{"compound": "Ta2Mo3O14", "space_group": "R-3m, No. 166", "method": "r2SCAN+rVV10", "volume of the unit cell (hexagonal axes, Z = 3) [Å³]": 848.2, "volume per atom [Å³]": 14.88}
{"compound": "Sc2PS", "space_group": "Pmmn, No. 59", "method": "HSE06", "unit cell volume (Z = 2) [Å³]": 144.8}
{"compound": "Mo2IrCo5", "space_group": "Amm2, No. 38", "method": "MS-PBEl", "unit cell volume [Å³]": 190.7, "number of formula units Z": 2, "volume per atom [Å³]": 11.92}
{"compound": "tetragonal SrTiO3", "space_group": "I4/mcm", "method": "PET-MAD-S 1.6 (machine-learned potential)", "unit cell volume (20 atoms) [Å³]": 238.2}